DFT results

Calculations on LaScCu4 (Cmmm, No. 65) with r2SCAN meta-GGA yield a unit cell dimension a of 4.249 Å, a b of 7.364 Å and a unit-cell parameter c of 6.897 Å. Calculations on CdBr2 (R-3m, No. 166) with HSE06+D3 yield a unit cell dimension a of 4.020 Å, a unit-cell parameter c of 38.55 Å, a mass per unit volume of 5.027 g cm⁻³, a mean nearest-neighbor separation of 2.792 Å and a mean interlayer d-spacing of 6.425 Å. As measured, CdBr2 (C19, R-3m) has a density of 5.192 g/cm³. Calculations on Hf3NbCN2 (I4mm, No. 107) with r2SCAN meta-GGA yield a unit cell dimension a of 4.512 Å and a unit-cell parameter c of 9.095 Å. Calculations on C7H10O5 (P1) (at 2 GPa) with r²SCAN+D3(BJ) yield a unit cell dimension a of 4.852 Å, a b of 5.282 Å, a unit-cell parameter c of 6.832 Å, a mass per unit volume of 1.759 g cm⁻³, a mean nearest-neighbor separation of 1.115 Å and a shortest C–neighbor distance in the first coordination shell of 1.086 Å.